First-principles data

According to AMSET without the carriers' screening of phonons (r2SCAN's bands fitted to HSE06's, with spin-orbit coupling), Zn₂SiSe₄ [I4̄, no. 82] (temperature: 600, bands: hse06, carriers: holes, doping: 19) has an AMSET hole drift mobility at T = 600 K of 12 cm² V⁻¹ s⁻¹, an AMSET hole mobility along the second-best axis at 600 K of 13 cm² V⁻¹ s⁻¹, a relative contribution of polar optical phonons to hole scattering in the pure crystal at 600 K of 94 %, a hole POP scattering rate at 600 K (undoped crystal) of 160.5 per ps, a μ_p from AMSET at 600 K and 10¹⁹ holes/cm³ of 10 cm² V⁻¹ s⁻¹ and an AMSET electrical conductivity at 600 K for a hole concentration of 10¹⁹ cm⁻³ of 16 S/cm.